hexagonal Sc6Rh30Ge19 (P-6, hexagonal)
functional: r2SCAN
minimum optical vibrational frequency: 47 cm⁻¹
frequency of the highest optical mode at q = 0 neglecting LO–TO splitting: 305 cm⁻¹
in-phase vibration frequency of Sc and its periodic replicas: 122 cm⁻¹

TaWO5(ClO2) (P-1)
functional: r2SCAN+rVV10
minimum optical vibrational frequency: 47 cm⁻¹
highest zone-centre vibrational frequency including the LO shift: 1035 cm⁻¹
combined spectral width of the hyperbolic regions: 677 cm⁻¹
wavenumber of the lowest infrared-active vibration: 97 cm⁻¹

cubic PuB6 (Pm-3m, cubic)
functional: r2SCAN
minimum optical vibrational frequency: 158 cm⁻¹
frequency of the highest optical mode at q = 0 neglecting LO–TO splitting: 1312 cm⁻¹
root mean square phonon frequency ω_rms: 668 cm⁻¹

NH4Na2I3 (I-42m)
functional: r2SCAN+rVV10
minimum optical vibrational frequency: -253 cm⁻¹
highest zone-centre vibrational frequency including the LO shift: 3400 cm⁻¹